Simulation summary

1. CsUIrS3 [Cmcm, No. 63]: r2SCAN+rVV10 sizes of spin moments (with spin-orbit coupling, U) 1.19 μB, sizes of spin moments (with spin-orbit coupling, Ir) 0.18 μB
2. Li4FeHfO6 [C2, No. 5]: r2SCAN+U sizes of spin moments (with spin-orbit coupling, Fe) 3.34 μB